| crystal | space group | case | expt. | method | remark | result |
|---|---|---|---|---|---|---|
| monoclinic Ag4 Cl6 Pb1 | Cm, No. 8 | - | - | r2SCAN+rVV10 | - | principal EFG component Vzz at the Pb site 3.48 ×10²¹ V/m²; (Vxx − Vyy)/Vzz at the Pb site 0.40 |
| Ba3MgRu2O9 | P63/mmc | - | - | r²SCAN | - | minimum Ru–O interatomic distance 1.90 Å; minimum Mg–O interatomic distance 2.08 Å; minimum Ba–O interatomic distance 2.89 Å |
| rhombohedral Ca1 Nb1 O3 | R3̄c, No. 167 | - | - | r²SCAN | - | mass density 4.86 g/cm³ |
| rhombohedral Co2 Mn5 | R3̄m, No. 166 | - | - | r²SCAN | - | calculated electronic band gap 0.0 eV |
| monoclinic P5 Sb1 (001) surface | P2₁/m, No. 11 | 16.3-Å-thick slab | - | GGA-PBEsol | - | WF 4.8 eV |
| Ba3Pt7Sn2 | R-3m | - | - | r²SCAN | - | calculated band gap including spin-orbit coupling 0.00 eV |
| tetragonal Fe5 Ni2 | I4/mmm, No. 139 | - | - | r²SCAN | - | rms thermal displacement of Fe atoms parallel to c at 298 K 0.071 Å; square root of the mean-square displacement (MSD) of Fe along an axis normal to c at 298 K 0.072 Å; rms thermal displacement of Ni atoms parallel to c at 298 K 0.079 Å; square root of the mean-square displacement (MSD) of Ni along an axis normal to c at 298 K 0.095 Å |
| rhombohedral C1 Hf1 N1 Ti1 | R3m, No. 160 | - | - | r²SCAN | - | minimum Ti–C interatomic distance 2.17 Å; minimum Ti–N interatomic distance 2.21 Å; minimum Hf–N interatomic distance 2.25 Å |
| wurtzite InN | P6₃mc, No. 186 | - | - | r2SCAN + SOC | The undoped crystal's own electrons and holes change the coefficient by 10 μV/K or more up to 10¹⁹ per cm³ at 300 K, up to 10²⁰ at 600 K and up to 10²⁰ at 900 K, and the second set's often at heavier doping and lower temperature too. Those values, of which some even have their sign reversed, hang on the gap, and on giving electrons and holes the same relaxation time. r2SCAN usually makes a gap too narrow. HSE06 gives these bands a gap of 0.68 eV | ratio of a-axis electrical conductivity to relaxation time at 300 K without doping 0.33 ×10¹⁸ per Ω m s; ratio of a-axis electrical conductivity to relaxation time at 600 K without doping 1.2 ×10¹⁸ per Ω m s; ratio of a-axis electrical conductivity to relaxation time at 900 K without doping 2.5 ×10¹⁸ per Ω m s; conductivity-to-relaxation-time ratio (undoped, c direction, 300 K) 0.32 ×10¹⁸ per Ω m s; conductivity-to-relaxation-time ratio (undoped, c direction, 600 K) 1.3 ×10¹⁸ per Ω m s; conductivity-to-relaxation-time ratio (undoped, c direction, 900 K) 2.6 ×10¹⁸ per Ω m s |
| trigonal Al1 Ir1 O6 Sn1 | P3̄1c, No. 163 | - | - | r²SCAN | - | antiferromagnetic ordering temperature 311 K; magnetic ordering temperature in the mean-field approximation 411 K; Weiss temperature θW 215 K; spin wave (SW) bandwidth WSW 162 meV; spin-wave velocity along the fastest direction 27 km s⁻¹; lowest magnon propagation speed 20 km s⁻¹ |
| monoclinic Na₂Co(H₂P₂O₇)₂·4H₂O | P2₁/m, No. 11 | - | - | r2SCAN+U+rVV10 | - | calculated minimum vertical gap between the valence and conduction bands 4.03 eV |
| triclinic K₄Fe(P₃O₉)₂·4H₂O | P1̄, No. 2 | temperature: 100 | - | Boltzmann equation in r2SCAN+U | without scattering by spins | average lattice thermal conductivity at 100 K from the Boltzmann transport equation with r2SCAN+U 1.50 W/m-K; lattice thermal conductivity along the least conductive direction at 100 K (BTE, r2SCAN+U) 1.16 W/m-K; κL,max/κL,min at 100 K from the r²SCAN+U phonon BTE 1.50 |
| monoclinic Cu1 F1 Se1 | C2/m, No. 12 | - | - | rVV10 | without LO-TO splitting | highest Γ-point phonon frequency 410 cm^-1 |
| tetragonal Ba3 Hf2 Na1 Nb2 O12 | P4̄m2, No. 115 | - | - | r²SCAN | - | enthalpy of formation -3.3 eV per atom |
| FeNi2 | C2/m | - | - | r²SCAN | - | iron 3d occupation number per atom 6.6; mean energy of the filled iron 3d states measured from the Fermi level -3.36 eV; nickel 3d occupation number per atom 8.8; mean energy of the filled nickel 3d states measured from the Fermi level -2.40 eV |
| Bi₃Se₄(0001) (R3̄m) on a XeF₂(110) (I4/mmm) substrate | - | - | - | r2SCAN+rVV10 | this method failed a lab check: work of separation | work of separation (WoS) 0.17 J m⁻² |
| monoclinic Ge1 Pt5 | C2/m, No. 12 | - | - | r²SCAN | - | shear modulus of elasticity 52.7 GPa; elastic modulus 147 GPa; Poisson's ratio ν 0.40; mass density 18.9 g/cm³; bulk modulus 236 GPa; elastic anisotropy index Aᵁ 0.60 |
| orthorhombic Cl3 La2 O4 Ta1 | Pmmn, No. 59 | - | - | r²SCAN | - | average Bader charge of La 2.22 e; average Bader charge of Ta 2.96 e; average Bader charge of O -1.28 e; average Bader charge of Cl -0.76 e |
| orthorhombic Eu2 Ir1 Rh1 Sn4 | Amm2, No. 38 | - | - | r²SCAN | - | iridium 5d occupation number per atom 8.2; mean energy of the filled iridium 5d states measured from the Fermi level -2.64 eV; tin 5s occupation number per atom 1.3; mean energy of the filled tin 5s states measured from the Fermi level -7.73 eV; tin 5p occupation number per atom 2.6; mean energy of the filled tin 5p states measured from the Fermi level -3.10 eV |
| orthorhombic ordered Cs₀.₅Rb₀.₅O | C222₁, No. 20 | - | - | GGA-PBEsol | - | enthalpy of formation -1.1 eV per atom |
| orthorhombic Ca2 Si3 Zn2 | Cmcm, No. 63 | - | - | r²SCAN | - | bulk elastic modulus 70 GPa |
| orthorhombic In1 Mg2 N4 Sb1 | Pmn2₁, No. 31 | electrons in the conduction band | - | r2SCAN + SOC | - | thermopower at 600 K for a doping level of 1e+18 cm⁻³ -362 μV K⁻¹; thermopower at 600 K for a doping level of 1e+19 cm⁻³ -178 μV K⁻¹; thermopower at 600 K for a doping level of 1e+20 cm⁻³ -57 μV K⁻¹ |
| monoclinic Bi3 Ca2 Gd3 O13 Te1 | C2/m, No. 12 | - | - | HSE | - | enthalpy of formation -2.3 eV per atom |
| trigonal F6 Na2 Pt1 | P321, No. 150 | - | - | HSE | - | calculated electronic band gap 5.0 eV |
| MgFe2O4 | C2/m | - | MgFe2O4 (spinel, Fd-3m): refractive index = 2.35 (at 589 nm) | r2SCAN+U shifted to the HSE06 gap | - | long-wavelength refractive index 2.09; ion-clamped dielectric constant 4.36; refractive index at 589 nm 2.17; static electronic birefringence 0.250; birefringence at a wavelength of 589 nm 0.300; reciprocal dispersive power 16 |
| YZr3C2S2 | P3m1 | - | - | r²SCAN | - | N(EF) 0.37 per eV per atom |
| tetragonal Al4 Cu1 Pt3 Th2 | P4̄m2, No. 115 | - | - | r²SCAN | - | enthalpy of formation -1.0 eV per atom |
| Na2GeTeO6 | P-31c | - | - | r²SCAN | - | average Bader charge of Na 0.89 e; average Bader charge of Ge 2.51 e; average Bader charge of Te 3.40 e; average Bader charge of O -1.28 e |
| tetragonal Au4 Nb5 Si4 | I4/m, No. 87 | - | - | r²SCAN | - | enthalpy of formation -0.4 eV per atom |
| KAgBr2 | P4/nmm | - | - | MACE-MPA-0+D3(BJ) (machine-learned potential) | - | enthalpy of formation -1.2 eV per atom |
| cubic Al1 F6 Y1 | Fm3̄m, No. 225 | - | - | r²SCAN | - | yttrium 4d occupation number per atom 0.9; occupied Y 4d band center relative to the valence band maximum -2.09 eV; aluminum 3p occupation number per atom 0.5; occupied Al 3p band center relative to the valence band maximum -2.96 eV; fluorine 2p occupation number per atom 5.6; occupied F 2p band center relative to the valence band maximum -1.49 eV |
| tetragonal Ru4 Sc5 Y1 | P4/mmm, No. 123 | - | - | r²SCAN | - | mean imaginary part of the interband dielectric function from 800 to 2500 nm 32 |